First-principles data

When Ca15AgGe16N32 (space group I-4) is calculated with r2SCAN, the density is 4.57 g/cm³, the energy above competing phases is 38 meV/atom and the cohesive energy is 4.62 eV/atom.